Calculated properties

formula; system; functional; remark; acceptor ionization energy (0/−1) [eV]; (0/−1) thermodynamic transition level below the conduction band edge [eV]
dolomite calcium magnesium carbonate; Li incorporated on the Ca sublattice (Li_{Ca}); HSE; further charges may be stable; 0.91; 6.30